Calculated properties

CaTe2O5 in #14, n-type carriers | HSE06+SOC | peak thermoelectric power factor per relaxation time at room temperature 4.2 ×10¹⁰ W/(m K² s) | peak thermoelectric power factor per relaxation time at 600 K 9.4 ×10¹⁰ W/(m K² s) | peak thermoelectric power factor per relaxation time at 900 K 13 ×10¹⁰ W/(m K² s)
Ag2InAlO4 in P-3m1, electrons | HSE06+SOC | peak thermoelectric power factor per relaxation time at room temperature 2.7 ×10¹⁰ W/(m K² s) | peak thermoelectric power factor per relaxation time at 600 K 7.2 ×10¹⁰ W/(m K² s) | peak thermoelectric power factor per relaxation time at 900 K 12 ×10¹⁰ W/(m K² s)
CaB2C2 in #140, n-type carriers | r2SCAN+SOC (remark: The undoped crystal's own electrons and holes change the coefficient by 10 μV/K or more up to 10¹⁸ per cm³ at 600 K and up to 10¹⁹ at 900 K, and the second set's often at heavier doping and lower temperature too. Those values hang on the gap, and on giving electrons and holes the same relaxation time. r2SCAN usually makes a gap too narrow. HSE06 gives these bands a gap of 0.98 eV) | peak thermoelectric power factor per relaxation time at room temperature 8.6 ×10¹⁰ W/(m K² s) | peak thermoelectric power factor per relaxation time at 600 K 33 ×10¹⁰ W/(m K² s) | peak thermoelectric power factor per relaxation time at 900 K 71 ×10¹⁰ W/(m K² s)
LiSi in #88, n-type carriers | r2SCAN+SOC (remark: The undoped crystal's own electrons and holes change the coefficient by 10 μV/K or more up to 10¹⁹ per cm³ at 300 K, up to 10²⁰ at 600 K and up to 10²⁰ at 900 K, and the second set's often at heavier doping and lower temperature too. Those values hang on the gap, and on giving electrons and holes the same relaxation time. r2SCAN usually makes a gap too narrow. HSE06 gives these bands a gap of 0.23 eV) | (S²σ/τ)_max at room temperature subject to abs(S) ≥ 100 μV/K 13 ×10¹⁰ W/(m K² s)
Ba2HfZrS6 in #225, holes | HSE06+SOC | peak thermoelectric power factor per relaxation time at room temperature 24 ×10¹⁰ W/(m K² s) | peak thermoelectric power factor per relaxation time at 600 K 56 ×10¹⁰ W/(m K² s) | peak thermoelectric power factor per relaxation time at 900 K 86 ×10¹⁰ W/(m K² s)
WTe2 in #160, n-type carriers | HSE06+SOC | peak thermoelectric power factor per relaxation time at room temperature 20 ×10¹⁰ W/(m K² s) | peak thermoelectric power factor per relaxation time at 600 K 52 ×10¹⁰ W/(m K² s) | peak thermoelectric power factor per relaxation time at 900 K 84 ×10¹⁰ W/(m K² s)
Ba3Ta2S8 in #10, holes | HSE06+SOC | peak thermoelectric power factor per relaxation time at room temperature 3.8 ×10¹⁰ W/(m K² s) | peak thermoelectric power factor per relaxation time at 600 K 7.6 ×10¹⁰ W/(m K² s) | peak thermoelectric power factor per relaxation time at 900 K 12 ×10¹⁰ W/(m K² s)
La2SiO4Se in #57, n-type carriers | r2SCAN+SOC (remark: The electrons are so heavy that they may hop rather than move in bands, which the calculation assumes) | peak thermoelectric power factor per relaxation time at room temperature 2.6 ×10¹⁰ W/(m K² s) | peak thermoelectric power factor per relaxation time at 600 K 2.5 ×10¹⁰ W/(m K² s) | peak thermoelectric power factor per relaxation time at 900 K 2.0 ×10¹⁰ W/(m K² s)
La3Au3Sb4 in I-43d, holes | HSE06+SOC | peak thermoelectric power factor per relaxation time at room temperature 11 ×10¹⁰ W/(m K² s) | peak thermoelectric power factor per relaxation time at 600 K 24 ×10¹⁰ W/(m K² s) | peak thermoelectric power factor per relaxation time at 900 K 32 ×10¹⁰ W/(m K² s)
BaLaAuTe2S in Cmcm, holes | r2SCAN+SOC (remark: The undoped crystal's own electrons and holes change the coefficient by 10 μV/K or more up to 10¹⁸ per cm³ at 900 K, and the second set's often at heavier doping and lower temperature too. Those values hang on the gap, and on giving electrons and holes the same relaxation time. r2SCAN usually makes a gap too narrow) | peak thermoelectric power factor per relaxation time at room temperature 6.5 ×10¹⁰ W/(m K² s) | peak thermoelectric power factor per relaxation time at 600 K 21 ×10¹⁰ W/(m K² s) | peak thermoelectric power factor per relaxation time at 900 K 34 ×10¹⁰ W/(m K² s)
HgZnSeS in #160, n-type carriers | r2SCAN+SOC (remark: The undoped crystal's own electrons and holes change the coefficient by 10 μV/K or more up to 10¹⁸ per cm³ at 900 K, and the second set's often at heavier doping and lower temperature too. Those values hang on the gap, and on giving electrons and holes the same relaxation time. r2SCAN usually makes a gap too narrow. HSE06 gives these bands a gap of 1.18 eV) | peak thermoelectric power factor per relaxation time at room temperature 1.0 ×10¹⁰ W/(m K² s) | peak thermoelectric power factor per relaxation time at 600 K 2.9 ×10¹⁰ W/(m K² s) | peak thermoelectric power factor per relaxation time at 900 K 5.4 ×10¹⁰ W/(m K² s)
MgAlO(PO4) in #14, holes | HSE06+SOC (remark: The holes are so heavy that they may hop rather than move in bands, which the calculation assumes) | peak thermoelectric power factor per relaxation time at room temperature 9.2 ×10¹⁰ W/(m K² s) | peak thermoelectric power factor per relaxation time at 600 K 12 ×10¹⁰ W/(m K² s) | peak thermoelectric power factor per relaxation time at 900 K 13 ×10¹⁰ W/(m K² s)
Sc2GaF9 in #164, n-type carriers | r2SCAN+SOC (remark: The electrons are so heavy that they may hop rather than move in bands, which the calculation assumes) | peak thermoelectric power factor per relaxation time at room temperature 27 ×10¹⁰ W/(m K² s) | peak thermoelectric power factor per relaxation time at 600 K 34 ×10¹⁰ W/(m K² s) | peak thermoelectric power factor per relaxation time at 900 K 35 ×10¹⁰ W/(m K² s)
CaBi2Ta2O9 in Cmc21, electrons | HSE06+SOC | (S²σ/τ)_max at T = 600 K subject to abs(S) ≥ 100 μV/K 13 ×10¹⁰ W/(m K² s)
AgB3O5 in #33, n-type carriers | r2SCAN+SOC | peak thermoelectric power factor per relaxation time at room temperature 3.8 ×10¹⁰ W/(m K² s) | peak thermoelectric power factor per relaxation time at 600 K 9.7 ×10¹⁰ W/(m K² s) | peak thermoelectric power factor per relaxation time at 900 K 16 ×10¹⁰ W/(m K² s)
Ba(OH)2 in P21/c, holes | r2SCAN+SOC (remark: The holes are so heavy that they may hop rather than move in bands, which the calculation assumes) | peak thermoelectric power factor per relaxation time at room temperature 4.0 ×10¹⁰ W/(m K² s)
Ga2S3 in #8, n-type carriers | HSE06+SOC | (S²σ/τ)_max at room temperature subject to abs(S) ≥ 100 μV/K 5.7 ×10¹⁰ W/(m K² s)
InPSe3S in #1, holes | r2SCAN+SOC | peak thermoelectric power factor per relaxation time at room temperature 14 ×10¹⁰ W/(m K² s) | peak thermoelectric power factor per relaxation time at 600 K 29 ×10¹⁰ W/(m K² s) | peak thermoelectric power factor per relaxation time at 900 K 37 ×10¹⁰ W/(m K² s)
AgTiVO5 in C2/c, holes | r2SCAN+SOC (remark: The undoped crystal's own electrons and holes change the coefficient by 10 μV/K or more up to 10¹⁸ per cm³ at 900 K, and the second set's often at heavier doping and lower temperature too. Those values hang on the gap, and on giving electrons and holes the same relaxation time. r2SCAN usually makes a gap too narrow. HSE06 gives these bands a gap of 2.74 eV; The holes are so heavy that they may hop rather than move in bands, which the calculation assumes) | peak thermoelectric power factor per relaxation time at room temperature 13 ×10¹⁰ W/(m K² s) | peak thermoelectric power factor per relaxation time at 600 K 13 ×10¹⁰ W/(m K² s) | peak thermoelectric power factor per relaxation time at 900 K 11 ×10¹⁰ W/(m K² s)
CuGaTeSe in #24, holes | HSE06+SOC | peak thermoelectric power factor per relaxation time at room temperature 6.0 ×10¹⁰ W/(m K² s) | peak thermoelectric power factor per relaxation time at 600 K 23 ×10¹⁰ W/(m K² s) | peak thermoelectric power factor per relaxation time at 900 K 47 ×10¹⁰ W/(m K² s)
Li3IrH6 in #62, n-type carriers | HSE06+SOC | peak thermoelectric power factor per relaxation time at room temperature 6.5 ×10¹⁰ W/(m K² s) | peak thermoelectric power factor per relaxation time at 600 K 18 ×10¹⁰ W/(m K² s) | peak thermoelectric power factor per relaxation time at 900 K 31 ×10¹⁰ W/(m K² s)
La2HfO5 in #62, holes | r2SCAN+SOC | peak thermoelectric power factor per relaxation time at 900 K 11 ×10¹⁰ W/(m K² s)
Ba2SrHf2O7 in #139, n-type carriers | r2SCAN+SOC | peak thermoelectric power factor per relaxation time at room temperature 10 ×10¹⁰ W/(m K² s) | peak thermoelectric power factor per relaxation time at 600 K 24 ×10¹⁰ W/(m K² s) | peak thermoelectric power factor per relaxation time at 900 K 38 ×10¹⁰ W/(m K² s)
AgBiW2O8 in #12, n-type carriers | HSE06+SOC | peak thermoelectric power factor per relaxation time at room temperature 6.3 ×10¹⁰ W/(m K² s) | peak thermoelectric power factor per relaxation time at 600 K 15 ×10¹⁰ W/(m K² s) | peak thermoelectric power factor per relaxation time at 900 K 20 ×10¹⁰ W/(m K² s)